C$_{6}$H$_{9}$AlF$_{3}$NO [#14]
functional: HSE06+D3(BJ)
E$_{f}$: -0.8 eV/atom

Ba$_{4}$PdPt [#12]
functional: r²SCAN+rVV10
DOS at E$_{F}$ with SOC: 0.46 per eV per atom

CoNi$_{3}$Si$_{4}$ [#11], dilute Rh impurity
functional: r2SCAN meta-GGA
remark: it replaces Co; with a chemical potential of -0.64 eV for the replaced atom
dissolution energy from the elemental solute: -1.32 eV

double perovskite strontium copper tellurate
functional: DFT (HSE06)
HSE06 generalized Kohn–Sham gap underlying the G₀W₀ calculation: 3.54 eV

SmFeB4 [Pbam]
functional: r2SCAN meta-GGA
d$_{NN}$(B–B): 1.70 Å
nearest-neighbour bond length d(Fe–B): 2.27 Å
nearest-neighbour bond length d(Sm–B): 2.64 Å

Y$_{3}$AgIn$_{3}$ [#12]
functional: r2SCAN meta-GGA
4d-projected local density of states at the Fermi level per eV per yttrium atom: 0.94
4d-projected local density of states at the Fermi level per eV per silver atom: 0.069
5s-projected local density of states at the Fermi level per eV per indium atom: 0.017
5p-projected local density of states at the Fermi level per eV per indium atom: 0.32

Pb3CdTeS3 [Pmmm]
functional: r²SCAN+rVV10+SOC
remark: doubtful: the cell and its end members may not have kept one structure
excess enthalpy over a mechanical mixture of Pmmm Pb$_{3}$CdS$_{4}$ and Pmmm Pb$_{3}$CdTe$_{4}$: 64.08 meV/atom

NaSc2UO6 [R3, rhombohedral]
functional: HSE06 hybrid DFT
largest magnitude of the magnetisation integrated over one U-centred atomic sphere: 0.88 Bohr magnetons

BaPtBiO$_{6}$ [#149], neutral Pt interstitial, 27-site supercell, all Δμ = 0 relative to the elemental phases
functional: HSE06 hybrid DFT
remark: doubtful: it includes the strain energy of another functional's geometry
E$_{f}$: -3.5 eV

Aurivillius-phase La$_{2}$Bi$_{2}$Ti$_{3}$O$_{12}$, positive charge carriers (holes)
functional: r²SCAN + SOC
thermopower S with 1e+18 carriers/cm³ at 300 K: 653 μV K⁻¹
thermopower S with 1e+19 carriers/cm³ at 300 K: 456 μV K⁻¹
thermopower S with 1e+20 carriers/cm³ at 300 K: 276 μV K⁻¹
thermopower S with 1e+21 carriers/cm³ at 300 K: 155 μV K⁻¹

Mg$_{3}$Mn$_{4}$Si$_{4}$ [#71]
functional: r2SCAN meta-GGA
mass density: 3.78 g/cm^3
decomposition energy (negative if stable): 144 meV/atom
cohesive energy E$_{c}$: 3.50 eV/atom
density of states at the Fermi energy: 0.48 per eV per atom

ZrTiWSi$_{6}$ [#3]
functional: WC
N(E) within ~0.2 eV of E$_{F}$: 0.260 states/eV per atom

Te$_{3}$S [#152], temperature: 300, bands: hse06, carriers: electrons, doping: 19
functional: perturbation theory (r²SCAN)
high-frequency dielectric constant used as input to AMSET: 17.4

Rb$_{2}$CuFeCl$_{6}$ [#225]
functional: r²SCAN+U
mean local plus induced spin moment per Fe atom: 5 Bohr magnetons

ScInTe$_{3}$ [#36]
functional: the study of doping limits (r²SCAN+rVV10, against HSE06's band edges)
n-type doping limit below the CBM: 0.00 eV
E$_{F}$ − E$_{V}$ at the p-type doping limit: -0.24 eV
lower of the n-type and p-type doping limits: -0.24 eV

PuHfF$_{6}$ [#225]
functional: r2SCAN meta-GGA
magnetisation μ$_{0M}$: 0.39 T
Fermi-level spin polarization: 91 %

C$_{12}$H$_{8}$O$_{4}$ [#2]
functional: r²SCAN+rVV10 shifted to the HSE06 gap
refractive index at 589 nm for light polarized at 20° to a: 1.53
principal index of refraction at λ = 589 nm with vibration direction 55° from c: 1.93
refractive index at 589 nm in a direction 33° from the b axis: 2.15

AlCrS$_{3}$ [#62]
functional: r2SCAN meta-GGA
net magnetization: 0.0 μB per atom

ordered Ta$_{2.5}$Nb$_{1.5}$Au [#38]
functional: DFT-LDA
N(E) within ~0.4 eV of E$_{F}$: 0.963 states/eV per atom

Rb$_{2}$CuBr$_{3}$Cl [#71]
functional: HSE06 hybrid DFT
theoretical single-spin-channel band gap: 4.10 eV

SrHCl(001) [P4/nmm] with a Mg(0001) [P6$_{3}$/mmc] overlayer
functional: r²SCAN+rVV10
remark: this method failed a lab check: work of separation
ideal work of separation: 0.197 J m-2

InAl$_{2}$N$_{3}$ [#36]
functional: r2SCAN meta-GGA
r2SCAN-BTE phonon thermal conductivity at 300 K, maximised over all directions: 65.39 W/(m·K)

Ti3Ta2Nb3 [Immm]
functional: r2SCAN meta-GGA
bulk elastic modulus: 131 GPa

C$_{32}$H$_{28}$N$_{4}$NiO$_{8}$ [#2]
functional: r²SCAN+rVV10
E$_{hull}$: 162 meV/atom
cohesive energy E$_{c}$: 5.19 eV/atom
mass density: 1.54 g/cm^3

TaV2W3 [Amm2], on the lattice of TaNb2W3
functional: r²SCAN+SOC
N(E) within ~0.2 eV of E$_{F}$: 0.946 states/eV per atom

CaCd$_{2}$GaAl [#5]
functional: r²SCAN+D3(BJ)-ATM
theoretical energy gap: 0.0 eV

AgInS2 [Pna21], In 3d5/2 core level
functional: HSE06 hybrid DFT
VBM-referenced binding energy (BE): 441.30 eV

Na8CeSi6O18 [R-3m]
functional: r2SCAN meta-GGA
hole effective mass in the ab plane: 6.4 mₑ
effective mass of holes in the c direction: 12 mₑ

CdPo [#216], positive charge carriers (holes)
functional: HSE06 + SOC
thermopower S with 1e+18 carriers/cm³ at 900 K: -44 μV K⁻¹
thermopower S with 1e+19 carriers/cm³ at 900 K: 6 μV K⁻¹
thermopower S with 1e+20 carriers/cm³ at 900 K: 161 μV K⁻¹

Hf$_{2}$Ni$_{2}$InSb [#122]
functional: r2SCAN meta-GGA
E$_{f}$: -0.6 eV/atom

CaSnO$_{3}$ [#74]
functional: HSE06 hybrid DFT
theoretical energy gap: 4.0 eV
experimental value: CaSnO3 (orthorhombic perovskite, Pnma): band gap 4.4 eV

MnPtPuO6 [C2/c]
functional: r²SCAN+U
magnetisation μ$_{0M}$: 0.77 T